DFT results

K2TeSe4 in C2/m
functional: r2SCAN+rVV10
calculated spin-orbit-corrected direct band-gap energy: 1.15 eV

ReRh2 in Immm
functional: hybrid DFT (HSE06)
softest optical mode frequency at q = 0 (negative if unstable): 132.8 cm^-1

NaNiScF6 in P-31c
functional: r2SCAN+U
energy above the convex hull: 35 meV/atom
mass density: 3.39 g/cc

Sr2(Se2O5)(SeO3) in P-1
functional: DFT (r2SCAN)
dimensionless Fröhlich coupling strength for electrons: 8.01
hole Fröhlich coupling constant: 11.5
average LO phonon energy: 38 meV

Li2Ni4O5 in P6_3mc
functional: r2SCAN+U+rVV10
enthalpy of formation: -1.4 eV atom⁻¹

KLiNb2O6 in Amm2
functional: DFT (r2SCAN)
hole effective mass (harmonic mean over directions): 1.578 mₑ

Ba2HgS3 in Pnma, (0 0 1) slab, terminated by Hg over S, from the bulk band edges
functional: r2SCAN+rVV10
VBM depth below vacuum: 5.8 eV

ordered In0.4Ga0.6As in Imm2
functional: revPBE0
calculated E_g: 1.4 eV
experiment: In0.4Ga0.6As (alloy, F-43m): band gap = 0.9 eV (polycrystal, direct, n-type, extrapolated to 0 K, optical absorption)